DFT results

## LaIrPN (space group P4/nmm)
r2SCAN results
bare Drude plasma energy: 2.05 eV
smallest principal value of unscreened ħω_p: 1.66 eV
energy of the lowest-lying plasmon: 16.63 eV
solar absorptance α_s (opaque): 64 %
visible light transmittance of a 10 nm film: 41 %
energy width ΔE of the hyperbolic window: 0.00 eV

## La2RuZn2 (space group C2/m)
r2SCAN results
bare Drude plasma energy: 2.73 eV
smallest principal value of unscreened ħω_p: 2.32 eV
energy of the lowest-lying plasmon: 12.31 eV
plasmonic quality factor −ε_1/ε_2 at 633 nm: 0.11
solar absorptance α_s (opaque): 40 %
visible light transmittance of a 10 nm film: 22 %

## Ni2Sb3As (space group Pm)
r2SCAN results
bare Drude plasma energy: 4.56 eV
smallest principal value of unscreened ħω_p: 3.98 eV
energy of the lowest-lying plasmon: 17.71 eV
solar absorptance α_s (opaque): 40 %
visible light transmittance of a 10 nm film: 13 %
energy width ΔE of the hyperbolic window: 0.00 eV

## Ag4Au8Ga (space group Pmm2)
r2SCAN results
bare Drude plasma energy: 5.56 eV
smallest principal value of unscreened ħω_p: 4.92 eV
plasmonic quality factor −ε_1/ε_2 at 633 nm: 3.2
solar absorptance α_s (opaque): 19 %
visible light transmittance of a 10 nm film: 49 %
energy width ΔE of the hyperbolic window: 0.00 eV